Calculated properties

| crystal | symmetry | case | theory | result |
|---|---|---|---|---|
| K3Mo2Nb2O12Sr | No. 15 | double counting: following, bands: r2scan, kelvin: 600 | r²SCAN+DMFT at 600 K, paramagnetic | E_g (DMFT, paramagnetic) 0.0 eV; correlation-induced mass enhancement calculated with DMFT 1.43; DMFT Sommerfeld coefficient per mole of formula units 21.5 mJ/(mol K²); maximum persistent local moment μ_loc (one Cartesian component, paramagnetic DMFT) 0.44 μ_B; largest equal-time local moment along one axis in DMFT 1.68 μ_B |
| Lu2IrGe2 | C2/m | - | PBEsol+DMFT at 600 K with a fixed double counting, paramagnetic | E_g (DMFT, paramagnetic) 0.0 eV; correlation-induced mass enhancement calculated with DMFT 1.00; DMFT Sommerfeld coefficient per mole of formula units 4.9 mJ/(mol K²); DMFT local moment μ_loc (instantaneous) 1.27 μ_B; long-time μ_loc (DMFT) 0.00 μ_B |